DFT results

## Sr2MgGe2O7 melilite
r²SCAN results
electronic permittivity: 2.91
ionic permittivity: 5.87
refractive index: 1.70
birefringence: 0.027
reflectance below the gap: 0.068
electronic polarisability: 16.5 Å³ per formula unit

## CaPO3F·2H2O (P-1, No. 2)
GW (G0W0@r2SCAN) results
calculated band gap: 9.06 eV